DFT results

Calculations on palmierite (K2Pb(SO4)2) with DFT (r2SCAN) yield an average on-site force constant of K of 45 N/m, an average on-site force constant of Pb of 68 N/m, an average on-site force constant of S of 1192 N/m and an average on-site force constant of O of 339 N/m.